Formula	Space group	Method	Result
orthorhombic perovskite cadmium hafnate	-	r2SCAN meta-GGA	minimum hafnium–oxygen bond distance d$_{min}$ 2.08 Å; minimum cadmium–oxygen bond distance d$_{min}$ 2.27 Å
Au$_2$CaBa$_2$	No. 127	r2SCAN meta-GGA	minimum calcium–gold bond distance d$_{min}$ 3.30 Å; minimum barium–gold bond distance d$_{min}$ 3.32 Å
SnLaCa	No. 129	r2SCAN meta-GGA	minimum calcium–tin bond distance d$_{min}$ 3.30 Å; minimum lanthanum–tin bond distance d$_{min}$ 3.33 Å
Sn$_2$Ni$_4$YLa	No. 187	r2SCAN meta-GGA	minimum nickel–tin bond distance d$_{min}$ 2.57 Å; minimum yttrium–nickel bond distance d$_{min}$ 2.77 Å; minimum lanthanum–nickel bond distance d$_{min}$ 2.98 Å
IrNiLa$_2$O$_6$	No. 2	r2SCAN+U	minimum iridium–oxygen bond distance d$_{min}$ 1.99 Å; minimum nickel–oxygen bond distance d$_{min}$ 2.03 Å; minimum lanthanum–oxygen bond distance d$_{min}$ 2.36 Å
ZnWNb$_2$	No. 123	r2SCAN meta-GGA	minimum niobium–tungsten bond distance d$_{min}$ 2.78 Å; minimum niobium–zinc bond distance d$_{min}$ 2.78 Å
CsMnIn2Cl5	I4/mcm	r2SCAN+U+rVV10	minimum manganese–chlorine bond distance d$_{min}$ 2.36 Å; minimum indium–chlorine bond distance d$_{min}$ 3.09 Å; minimum cesium–chlorine bond distance d$_{min}$ 3.52 Å
NaSnF5	C2/c	r2SCAN meta-GGA	minimum tin–fluorine bond distance d$_{min}$ 1.93 Å; minimum sodium–fluorine bond distance d$_{min}$ 2.21 Å
In$_2$Ba$_3$Sb$_4$	No. 12	r2SCAN+rVV10	minimum indium–antimony bond distance d$_{min}$ 2.78 Å; minimum barium–antimony bond distance d$_{min}$ 3.42 Å
Ga$_5$Ru$_3$La$_2$	No. 72	r2SCAN meta-GGA	minimum ruthenium–gallium bond distance d$_{min}$ 2.54 Å; minimum lanthanum–ruthenium bond distance d$_{min}$ 3.09 Å
SnNb	No. 63	r2SCAN meta-GGA	minimum niobium–tin bond distance d$_{min}$ 2.82 Å
ZnZrSc$_4$	No. 123	r2SCAN meta-GGA	minimum scandium–zinc bond distance d$_{min}$ 2.86 Å; minimum scandium–zirconium bond distance d$_{min}$ 3.19 Å
C$_{16}$H$_{13}$Cl$_3$N$_2$O$_3$S	No. 2	r2SCAN+rVV10	minimum hydrogen–oxygen bond distance d$_{min}$ 0.99 Å; minimum carbon–hydrogen bond distance d$_{min}$ 1.09 Å; minimum carbon–oxygen bond distance d$_{min}$ 1.21 Å; minimum carbon–nitrogen bond distance d$_{min}$ 1.31 Å; closest C–C contact distance 1.37 Å; minimum carbon–chlorine bond distance d$_{min}$ 1.71 Å
Ti3TaFe8	R3m	r2SCAN meta-GGA	closest Fe–Fe contact distance 2.41 Å; minimum titanium–iron bond distance d$_{min}$ 2.82 Å; minimum tantalum–iron bond distance d$_{min}$ 2.83 Å
ZnAmPO	No. 166	r2SCAN meta-GGA	minimum americium–oxygen bond distance d$_{min}$ 2.34 Å; minimum zinc–phosphorus bond distance d$_{min}$ 2.38 Å
Cs$_3$HICl	No. 11	r2SCAN+rVV10	minimum cesium–hydrogen bond distance d$_{min}$ 2.85 Å; minimum cesium–chlorine bond distance d$_{min}$ 3.44 Å; minimum cesium–iodine bond distance d$_{min}$ 3.84 Å